First-principles data

NaPb3 in Pm-3m, no. 221 / PET-OMAD, Reuss's bound at 300 K (on a structure that the potential relaxed and DFT didn't) / Reuss-averaged bulk modulus BR at 300 K (ML potential): 29 GPa